First-principles data

Mn2CrO4 [C2/c] by DFT (r2SCAN) => mean Cr spin moment together with the spin it induces in its surroundings 2.9 Bohr magnetons
GdRu2P2 [I4/mmm], 155Gd Mössbauer spectrum by DFT (r2SCAN) => Gd IS (vs. SmPd₃ source) 0.56 mm/s, Gd Mössbauer quadrupole coupling constant e²qQ -3.27 mm/s, electric field gradient (EFG) V_zz at gadolinium nuclei -7.42 ×10²¹ V/m², η_Q(Gd) 0.00